Formula & Symmetry & Case & Theory & Total energy with respect to the R3m configuration with 40% unlike-atom pairs [meV/atom] \\
\hline
Ge₂SeTe & R3m, #160 & ordered, space group R3m, 55% unlike pairs & rev-vdW-DF2 & 3.260 \\